Ba₆Pb₂Ti₃SnO₁₈ [#8]; r2SCAN meta-GGA; unit-cell volume (60 atoms): 844.2 Å³; volume per atom: 14.07 Å³
Ag₂IBr [#123]; PBE+D3; unit-cell volume: 105.7 Å³; number of formula units Z: 1
rock-salt manganese telluride [#225]; DFT (PBEsol) (remark: not the ground state); unit-cell volume: 176.4 Å³; number of formula units Z: 4
Ba₃YWAs₅ [#2]; r2SCAN meta-GGA; unit-cell volume (Z = 4): 1291 Å³
ScMg2Ag6 [C2/c]; r2SCAN meta-GGA; unit cell volume (36 atoms): 651.6 Å³
IrAl₃ [#223]; DFT (PBEsol); unit-cell volume: 115.1 Å³; number of atoms in the cell: 8; volume per atom: 14.38 Å³
Ag₂CuIn [#123]; vdW-DF-cx; unit cell volume: 67.89 Å³; number of formula units Z: 1; volume per atom: 16.97 Å³
Ti₅HfN₆ [#164]; SevenNet-l3i5 (machine-learned potential); cell volume V: 119.5 Å³; number of formula units Z: 1